Computed values

Crystal & Space group & Method & Net moment [μB/formula unit] \\
\hline
IrGeAs & P2$_{1}$/c & r²SCAN & 0.00 \\